Simulation summary

| crystal | space group | method | magnetic moment per formula unit [μB] |
|---|---|---|---|
| monoclinic Li5MnO4 | C2/m, #12 | DFT-PBE | 0.00 |